First-principles data

At the r2SCAN meta-GGA level, NbBeB (space group P-6m2) shows a unit-cell volume (Z = 1) of 30.18 Å³.